At the r²SCAN with HSE06 band edges level, HfO2 covered by crystalline CuIr (remark: a learned potential made the glass; doubtful) shows a hole Schottky barrier of 3.023 eV. According to r²SCAN with HSE06 band edges, ZrO2 covered by crystalline Cr3Be, with 2 O/nm² at the interface (remark: a learned potential made the glass; doubtful) has a hole Schottky barrier of 3.794 eV. According to r²SCAN with HSE06 band edges, HfO2 covered by crystalline PtTc, with 2 O/nm² at the interface (remark: a learned potential made the glass; doubtful) has a hole Schottky barrier of 2.962 eV. At the r²SCAN with HSE06 band edges level, Al2O3 covered by crystalline Nb3Au, with 4.5 O/nm² at the interface (remark: a learned potential made the glass; doubtful) shows a hole Schottky barrier of 3.943 eV. At the r²SCAN with HSE06 band edges level, HfO2 covered by crystalline MoZn, with 4.5 O/nm² at the interface (remark: a learned potential made the glass; doubtful) shows a hole Schottky barrier of 3.263 eV. According to r²SCAN with hybrid band edges, Ti0.9Ba0.1O1.9 deposited on GaN (remark: a learned potential made the glass) has a hole injection barrier of 0.814 eV. According to r²SCAN with HSE06 band edges, Al2O3 covered by largely disordered Ba3Zr (remark: a learned potential made the glass; doubtful) has a hole Schottky barrier of 5.463 eV. According to r²SCAN with HSE06 band edges, HfO2 covered by largely disordered Tl3Mo, with 2 O/nm² at the interface (remark: a learned potential made the glass; doubtful) has a hole Schottky barrier of 3.751 eV. According to r²SCAN with HSE06 band edges, Al2O3 covered by crystalline Ir3Nb, with 2 O/nm² at the interface (remark: a learned potential made the glass; doubtful) has a hole Schottky barrier of 3.511 eV. At the r²SCAN with hybrid band edges level, Al0.6Hf0.4O1.46N0.16 deposited on 4H-SiC (remark: a learned potential made the glass) shows a hole injection barrier of 2.05 eV. According to r²SCAN with HSE06 band edges, epitaxial HfO2 deposited on Si (001), with 4 added O atoms (remark: this method failed its lab check) has a hole injection barrier of 4.30 eV and an internal photoemission barrier of 1.20 eV. At the r²SCAN+rVV10 with HSE06 band edges level, a PtTe2 contact to monolayer Bi2Te3 (remark: this method failed a lab check: a barrier's change between two contacts, against spectra) shows a hole Schottky barrier of 1.21 eV.